| Formula | Symmetry | Functional | ΔE_hull [meV atom⁻¹] | Total density of states (TDOS) at E_F [per eV per atom] | γ_bare [mJ/(mol K²)] | Calculated density [g cm⁻³] |
|---|---|---|---|---|---|---|
| Cr4CuO12 | C2 | r²SCAN+U | 106 | 0.04 | 1.5 | 3.30 |